DFT results

Fe2AlCrO6 (space group Pna2_1) by r2SCAN+U → heat of formation -2.28 eV atom⁻¹
Li4Tl3Pb (space group I4/mmm) by DFT-r2SCAN → heat of formation -0.27 eV atom⁻¹
PrRh2P2 (space group P4/nmm) by DFT-r2SCAN → bulk modulus 167 GPa
CsGa3 (space group I-4m2) by DFT-r2SCAN → Cs phonon band center 70 cm⁻¹, Ga phonon band center 134 cm⁻¹